Computed values

When Ba1 N4 Zr3 (space group P6_3/mmc) is calculated with r²SCAN, the light transmittance τ_v of a 10 nm layer is 86 %, the spectral width of the indefinite-permittivity range is 0.00 eV and the average imaginary part of the interband relative permittivity (800–2500 nm) is 15.